Computed values

Compound; Symmetry; Case; Theory; Remark; Result
Ag2CdGeSe3Te; Cm; -; SOGGA; -; E_f -0.18 eV per atom
FeIr4Al5; P4/mmm; -; r2SCAN; -; "imaginary part of the interband dielectric function at 0.5 eV 21; imaginary part of the interband dielectric function at 0.75 eV 15; imaginary part of the interband dielectric function at 1 eV 17; imaginary part of the interband dielectric function at 1.25 eV 18; imaginary part of the interband dielectric function at 1.5 eV 19; imaginary part of the interband dielectric function at 2 eV 14"
aragonite CaCO3; Pnma; interstitial Cu, in the growth that favours it most; r2SCAN with HSE06 band edges; further charges may be stable; "formation energy at the VBM for charge state +2 -1.74 eV; formation energy at the VBM for charge state +1 -0.36 eV; formation energy at the VBM for charge state 0 5.00 eV; formation energy at the VBM for charge state -1 10.23 eV"
BiRu2O6; P-31m; -; a test of r2SCAN's magnetic order (no splitting calculated); not an altermagnet; average altermagnetic spin splitting (HSE06) 0.000 eV